Calculated properties

With DFT-r2SCAN, we obtain for a self-trapped electron in LaTa3O9 (C2/m) (remark: no self-trapped carrier was found) an E_trap of 0.00 eV.
With DFT-r2SCAN, we obtain for a small hole polaron in YSc5N6 (C2/m, #12) (remark: no self-trapped carrier was found) an E_trap of 0.00 eV.
With DFT-r2SCAN, we obtain for a self-trapped electron in InGa7As8 (F-43m) (remark: no self-trapped carrier was found) an E_trap of 0.00 eV.
Calculations on a self-trapped electron in Cu2ScGaO4 (P-3m1) with DFT-r2SCAN (remark: no self-trapped carrier was found) yield an E_trap of 0.00 eV.
Calculations on an excess electron self-trapped as a small polaron in Cu3PSe2S2 (Pmn21, #31) with DFT-r2SCAN (remark: no self-trapped carrier was found) yield an E_trap of 0.00 eV.
Calculations on a self-trapped electron in MgB4 (Pnma) with DFT-r2SCAN (remark: no self-trapped carrier was found) yield an E_trap of 0.00 eV.
Calculations on a small hole polaron in Y6WO12 (R-3, #148) with DFT-r2SCAN yield an E_trap of 0.74 eV, an energy level above the valence band maximum of 1.98 eV and a lattice distortion energy of 1.24 eV.
With DFT-r2SCAN, we obtain for an excess electron self-trapped as a small polaron in Ca4AsPO (I4mm, #107) (remark: no self-trapped carrier was found) an E_trap of 0.00 eV.